Computed values

We ran r2SCAN on YRhGa (Pnma, orthorhombic) and found that its R(450 nm) is 52 %, its R(550 nm) is 52 %, its R(633 nm) is 54 % and its R(650 nm) is 55 %. When Ba<sub>3</sub>Zn<sub>2</sub>In<sub>3</sub> (C2/m, monoclinic) is calculated with r2SCAN, the R(450 nm) is 45 %, the R(550 nm) is 53 %, the R(633 nm) is 58 % and the R(650 nm) is 59 %. When Ta<sub>4</sub>CuGe (I422, tetragonal) is calculated with r2SCAN, the R(450 nm) is 50 %, the R(550 nm) is 49 %, the R(633 nm) is 49 % and the R(650 nm) is 50 %. We ran r2SCAN on LaCu<sub>4</sub> (I-4m2, tetragonal) and found that its R(450 nm) is 50 %, its R(550 nm) is 53 %, its R(633 nm) is 65 % and its R(650 nm) is 66 %. We ran r2SCAN on LaYSi (P4/nmm, tetragonal) and found that its R(450 nm) is 43 %, its R(550 nm) is 51 %, its R(633 nm) is 48 % and its R(650 nm) is 47 %. When Ca2Pd2ZnAl (Ibam) is calculated with r2SCAN, the R(450 nm) is 59 %, the R(550 nm) is 74 %, the R(633 nm) is 76 % and the R(650 nm) is 77 %. We ran r2SCAN+rVV10 on CuIn2Se4 (I-4) and found that its R(450 nm) is 29 %, its R(550 nm) is 20 %, its R(633 nm) is 16 % and its R(650 nm) is 16 %. We ran r2SCAN on Mg4NiIr (P4/mmm) and found that its R(450 nm) is 52 %, its R(550 nm) is 50 %, its R(633 nm) is 53 % and its R(650 nm) is 54 %.